{"compound": "Nb2Rh2B3", "space_group": "Pnma, no. 62", "method": "r²SCAN", "net magnetic moment [μB per formula unit]": 0.00}
{"compound": "Sc4As3S", "space_group": "R-3m", "method": "r²SCAN", "net moment per formula unit [μB]": 0.00}
{"compound": "calcite-type VBO3", "space_group": "R-3c, no. 167", "method": "revTPSS", "net magnetic moment per f.u. [μB]": 2.0}
{"compound": "Pt4Ge", "space_group": "P4/nbm, no. 125", "method": "r²SCAN", "magnetic moment [μB/formula unit]": 0.00}
{"compound": "Mg3N2", "space_group": "R-3m, no. 166", "method": "r²SCAN", "magnetic moment per formula unit [μB]": 0.00}
{"compound": "MgBe2Te3", "space_group": "Cc, no. 9", "method": "r2SCAN+rVV10", "total spin moment [μB per formula unit]": 0.00}
{"compound": "K2BaSnTe4", "space_group": "I-42m", "method": "HSE06", "magnetic moment [μB per formula unit]": 0.00}
{"compound": "NaLa4MnO8", "space_group": "Cmmm", "method": "r²SCAN", "total magnetic moment per formula unit [μB]": 0.00}
{"compound": "FeGa2S4", "space_group": "P-3m1, no. 164", "method": "r2SCAN+rVV10", "magnetic moment [μB per formula unit]": 0.00}
{"compound": "HgAsP", "space_group": "C222_1, no. 20", "method": "r2SCAN+rVV10", "net magnetic moment [μB per formula unit]": 0.00}
{"compound": "K4Ag3NiTe4", "space_group": "P-42m", "method": "r²SCAN", "remark": "the magnetic order is undecided", "magnetic moment [μB/formula unit]": 0.00}
{"compound": "BiCu24As7SeS31", "space_group": "Cm", "method": "r2SCANh", "magnetic moment [μB per formula unit]": 0.00}